Calculated properties

When SnIn2C (P6_3/mmc) is calculated with MACE-MPA-0 (machine-learned potential), the unit cell volume is 168.3 Å³, the number of atoms in the cell is 8 and the volume per atom is 21.03 Å³. When NiTa (Pm-3m) is calculated with MACE-MPA-0 (machine-learned potential), the unit-cell volume is 28.84 Å³, the number of atoms in the cell is 2 and the volume per atom is 14.42 Å³. We ran PET-OMat-S (machine-learned potential) on AlInTiHf (P4mm) and found that its unit cell volume is 76.07 Å³ and its number of formula units Z is 1. When ZrCl (R-3m) is calculated with DFT-PBE, the unit cell volume (hexagonal axes) is 308.3 Å³ and the number of atoms in the cell is 12.